Formula  Symmetry  Functional  r2SCAN high-frequency relative permittivity
monoclinic B3SeS4  P21/m, #11  r2SCAN meta-GGA  4.61
GaAlTe3  Cc  r2SCAN meta-GGA  8.28
orthorhombic CsHICl  Pbcm, #57  r2SCAN meta-GGA  2.83
cubic SrY2O4  Fd-3m, #227  r2SCAN meta-GGA  3.49
monoclinic Zn2Si2As3P  C2, #5  r2SCAN meta-GGA  10.59
orthorhombic RbKO  Pnma, #62  r2SCAN meta-GGA  3.20
monoclinic K3CaHP2O8  C2/m, #12  r2SCAN meta-GGA  2.47
orthorhombic IrPSe  Pca21, #29  r2SCAN meta-GGA  13.66